First-principles data

At the r²SCAN with HSE06 band edges level, zinc oxide (101̄0) with a NbPd₃ overlayer (remark: this method failed its lab check) shows an n-type Schottky barrier height of -0.13 eV and a p-type Schottky barrier height of 2.63 eV.